{"compound": "tetragonal Y2NbIr4Si3", "space_group": "P-4m2, No. 115", "method": "r²SCAN", "cell volume V [Å³]": 173.1, "number of formula units Z": 1, "volume per atom [Å³]": 17.31}
{"compound": "SrAl2ZrO6", "space_group": "Imm2", "method": "rigid-ion Morse (force field)", "cell volume V [Å³]": 210.3, "number of formula units Z": 2, "volume per atom [Å³]": 10.52}
{"compound": "tetragonal RuAuCd2In2", "space_group": "P4/mmm, No. 123", "method": "r²SCAN", "cell volume V (Z = 4) [Å³]": 535.2, "volume per atom [Å³]": 22.30}
{"compound": "monoclinic MnGeO3", "method": "r2SCAN+U", "cell volume V (40 atoms) [Å³]": 476.8}
{"compound": "Hf2RePt", "space_group": "Cmmm", "method": "BEEF-vdW", "cell volume V [Å³]": 144.1, "number of formula units Z": 2}
{"compound": "Ag3ZrNbS5", "space_group": "P1", "method": "r2SCAN+rVV10", "cell volume V (40 atoms) [Å³]": 822.0}
{"compound": "tetragonal Mg3RuPt12", "space_group": "P4/mmm, No. 123", "method": "r²SCAN", "cell volume V [Å³]": 242.2, "number of formula units Z": 1}
{"compound": "orthorhombic VNbCN", "space_group": "Pmm2, No. 25", "method": "GGA-PBEsol", "cell volume V [Å³]": 90.78, "number of atoms in the cell": 8}
{"compound": "monoclinic Na2CdGeO4", "space_group": "Pc, No. 7", "method": "r²SCAN", "cell volume V [Å³]": 232.6, "number of formula units Z": 2}
{"compound": "Sc2SbBi", "space_group": "Pbcm", "method": "PET-OMat-S (machine-learned potential)", "cell volume V [Å³]": 434.9, "number of atoms in the cell": 16, "volume per atom [Å³]": 27.18}
{"compound": "monoclinic Pd2AsSe", "space_group": "P21/c, No. 14", "method": "GGA-PBEsol", "cell volume V [Å³]": 281.1, "number of atoms in the cell": 16, "volume per atom [Å³]": 17.57}
{"compound": "Ni2InGe", "space_group": "P21/m", "method": "r²SCAN", "cell volume V (8 atoms) [Å³]": 121.3}
{"compound": "CdI2-type CoI2", "method": "PBE+U", "cell volume V (Z = 1) [Å³]": 110.3}
{"compound": "triclinic C18H17FO2S", "space_group": "P-1, No. 2", "method": "r2SCAN+rVV10", "cell volume V [Å³]": 728.5, "number of formula units Z": 2}
{"compound": "monoclinic CsKCd2AsP", "space_group": "C2/m, No. 12", "method": "PET-MAD-S 1.6 (machine-learned potential)", "cell volume V (24 atoms) [Å³]": 750.6, "volume per atom [Å³]": 31.27}
{"compound": "C15 Laves phase CeIr2", "method": "r²SCAN", "cell volume V [Å³]": 436.3, "number of formula units Z": 8}
{"compound": "orthorhombic V2Al", "space_group": "Cmcm, No. 63", "method": "LDA", "cell volume V [Å³]": 158.4, "number of atoms in the cell": 12}
{"compound": "rhombohedral YTaMoW3", "space_group": "R3m, No. 160", "method": "GGA-PBEsol", "cell volume V (hexagonal axes, Z = 3) [Å³]": 325.6}
{"compound": "orthorhombic Hf2WTiO8", "space_group": "Imm2, No. 44", "method": "PET-OMat-S (machine-learned potential)", "cell volume V (Z = 2) [Å³]": 291.1, "volume per atom [Å³]": 12.13}
{"compound": "tetragonal BaMgTe2", "space_group": "P4/mmm, No. 123", "method": "PET-OMAD-S (machine-learned potential)", "cell volume V [Å³]": 141.4, "number of atoms in the cell": 4, "volume per atom [Å³]": 35.34}
{"compound": "trigonal MgPt3Ag2", "space_group": "P-3m1, No. 164", "method": "PET-OMat-S (machine-learned potential)", "cell volume V [Å³]": 98.32, "number of formula units Z": 1}
{"compound": "cubic Zr2RuRh", "space_group": "Fm-3m, No. 225", "method": "PET-OMat-S (machine-learned potential)", "cell volume V (Z = 4) [Å³]": 282.5}
{"compound": "triclinic Cu4P3Te4", "space_group": "P-1, No. 2", "method": "r²SCAN", "cell volume V (22 atoms) [Å³]": 503.6}
{"compound": "hexagonal SrPd2Tl", "space_group": "P63/mmc, No. 194", "method": "GGA-PBE", "cell volume V (Z = 2) [Å³]": 185.4}